{"compound": "rubidium yttrium neptunium sulfide Rb3Y3NpS8", "space_group": "R-3m, No. 166", "system": "237Np nuclear gamma resonance (NGR) spectrum", "method": "r²SCAN+rVV10", "isomer shift against NpAl2 (Np) [mm/s]": -5}
{"compound": "Cs2NpI2Br4", "space_group": "I4/mmm, No. 139", "system": "237Np nuclear gamma resonance (NGR) spectrum", "method": "r²SCAN", "isomer shift against NpAl2 (Np) [mm/s]": -1}
{"compound": "RbNpTeSe", "space_group": "R3m, No. 160", "system": "237Np nuclear gamma resonance (NGR) spectrum", "method": "r²SCAN+rVV10", "isomer shift against NpAl2 (Np) [mm/s]": 24}
{"compound": "CsNpCuPo3", "space_group": "Cmcm, No. 63", "system": "237Np nuclear gamma resonance (NGR) spectrum", "method": "r²SCAN+rVV10", "isomer shift against NpAl2 (Np) [mm/s]": 9}
{"compound": "HgNpGeI6", "space_group": "P312, No. 149", "system": "237Np nuclear gamma resonance (NGR) spectrum", "method": "r²SCAN+rVV10", "isomer shift against NpAl2 (Np) [mm/s]": 5}